Within r2SCAN, tetragonal Mg₂ZnO₃ (space group I4/mmm) is found to have a unit cell volume of 113.0 Å³, a number of formula units Z of 2 and a volume per atom of 9.420 Å³.
Within PBEsol, hexagonal LiZnC₁₂ (space group P6/mmm) (remark: doubtful: it relaxed to a cell whose proportions differ from the given one's by over 8%) is found to have a unit cell volume of 162.2 Å³ and a number of formula units Z of 1.
cubic Li₂CdSn (space group Fm3̄m) was studied in r2SCAN, where its unit cell volume (16 atoms) equals 298.6 Å³.
Within r2SCAN, rhombohedral In₂TeSe₂ (space group R3̄m) is found to have a unit cell volume (hexagonal axes) of 424.1 Å³, a number of formula units Z of 3 and a volume per atom of 28.27 Å³.
Within r2SCAN, tetragonal PdCo₂Ge₂ (space group P4/mbm) is found to have a unit cell volume (10 atoms) of 126.6 Å³ and a volume per atom of 12.66 Å³.
cubic Rb₂AsAgCl₆ (space group Fm3̄m) was studied in vdW-DF-cx, where its unit cell volume (40 atoms) equals 1081 Å³.
Sc2HfIr9 (space group P4/mmm) was studied in r2SCAN, where its unit cell volume equals 181.7 Å³, its number of atoms in the cell equals 12 and its volume per atom equals 15.14 Å³.
monoclinic Na₃LiTi₂O₆ (space group C2/m) was studied in HSE06, where its unit cell volume equals 248.2 Å³, its number of atoms in the cell equals 24 and its volume per atom equals 10.34 Å³.
Within r2SCAN, hexagonal Ta₂Co₃Ge (space group P6₃/mmc) is found to have a unit cell volume (12 atoms) of 155.3 Å³.
orthorhombic Ir₃Fe₃Cu₂ (space group Cmmm) was studied in HSE06, where its unit cell volume (16 atoms) equals 211.2 Å³ and its volume per atom equals 13.20 Å³.
Within PBEsol, cubic NaTaF₆ (space group Fm3̄m) is found to have a unit cell volume (Z = 4) of 592.8 Å³.
Within PET-MAD-S 1.6 (machine-learned potential), trigonal CdS (space group P3₁21) is found to have a unit cell volume (6 atoms) of 132.9 Å³.